{"compound": "(001) Co1 Mn2 surface", "space_group": "I4/mmm, #139", "method": "DFT (r2SCAN)", "surface energy per unit area [J/m^2]": 1.90}
{"compound": "RbScF2Cl2", "space_group": "P4/mmm", "method": "DFT (r2SCAN)", "atomic volume [A^3/atom]": 23.2}
{"compound": "melt-quenched amorphous Ba0.2Ti0.2O0.6", "method": "r²SCAN+rVV10", "remark": "a learned potential made the glass", "harmonic lattice specific heat CV at 500 K [J/g·K]": 0.483, "harmonic lattice specific heat CV at 600 K [J/g·K]": 0.497}
{"compound": "Al1 P1 S2 Se2", "space_group": "C2, #5", "method": "DFT (LDA)", "ΔEf [eV atom⁻¹]": -0.52}
{"compound": "melt-quenched amorphous HfO2-BaO (35 mol% BaO, balance HfO2)", "method": "r²SCAN+rVV10", "remark": "a learned potential made the glass", "density ρ [g/cm3]": 7.74}
{"compound": "Cd4 S2 Se1 Te1", "space_group": "P3m1, #156", "method": "DFT (LDA)", "lowest zone-centre optic mode frequency (negative when imaginary) [cm⁻¹]": 24.47}
{"compound": "Cu2CrO4", "space_group": "Fd-3m", "method": "r²SCAN+U", "spin polarization at EF [%]": -100}
{"compound": "Na3SbO3", "space_group": "I-43m", "method": "DFT (r2SCAN)", "remark": "signs depend on the cell's orientation", "Pockels coefficient r41 [pm/V]": 0.40}
{"compound": "Mg3 Mo1 O6", "space_group": "R3, #146", "system": "positive charge carriers (holes)", "method": "HSE06+SOC", "thermopower at room temperature for a doping level of 1e+18 cm⁻³ [μV K⁻¹]": 680, "thermopower at room temperature for a doping level of 1e+19 cm⁻³ [μV K⁻¹]": 483, "thermopower at room temperature for a doping level of 1e+20 cm⁻³ [μV K⁻¹]": 294, "thermopower at room temperature for a doping level of 1e+21 cm⁻³ [μV K⁻¹]": 144}
{"compound": "Ag3ZnAl4", "space_group": "Immm", "method": "DFT (r2SCAN)", "ΔEf [eV atom⁻¹]": 0.05}
{"compound": "C3H7NO2", "space_group": "P212121", "method": "r²SCAN+rVV10", "mean net atomic charge of C from Bader analysis [e]": 0.75, "mean net atomic charge of H from Bader analysis [e]": 0.21, "mean net atomic charge of O from Bader analysis [e]": -1.28, "mean net atomic charge of N from Bader analysis [e]": -1.15}
{"compound": "Ag1 Au1 Ba1 Zn2", "space_group": "Imm2, #44", "method": "DFT (r2SCAN)", "ħω_p [eV]": 4.88, "root mean square (RMS) electron velocity on the Fermi surface [×10⁵ m/s]": 6.79, "bulk resistivity × electron mean free path [×10⁻¹⁶ Ω m²]": 15.2, "smallest principal plasma frequency [eV]": 4.37, "Drude plasma energy (maximum over directions) [eV]": 5.22, "best-axis ρλ [×10⁻¹⁶ Ω m²]": 12.7}
{"compound": "Ca1 Np2 Rb3 S6", "space_group": "C2/m, #12", "method": "r²SCAN+rVV10", "saturation magnetisation μ_0M_s [T]": 0.24}
{"compound": "titanium phosphide (TiP)", "space_group": "Fm-3m, #225", "method": "r²SCAN+rVV10", "density ρ [g/cm3]": 4.26, "E_coh [eV atom⁻¹]": 5.47, "DOS(EF) [per eV per atom]": 0.625, "experimental value": "TiP (hexagonal, P63/mmc): density 4.08 g/cm³ (298 K)"}
{"compound": "Np1 Rb2 S4 Sr1", "space_group": "P2/m, #10", "method": "r²SCAN+rVV10", "NN Np–S separation [Å]": 2.68, "NN Sr–S separation [Å]": 2.95, "NN Rb–S separation [Å]": 3.26}
{"compound": "Nb1 Ni2 P2", "space_group": "P-3m1, #164", "method": "DFT (r2SCAN)", "PDOS(EF) of niobium 4d orbitals per eV per atom of Nb": 0.81, "PDOS(EF) of nickel 3d orbitals per eV per atom of Ni": 0.73, "PDOS(EF) of phosphorus 3p orbitals per eV per atom of P": 0.29}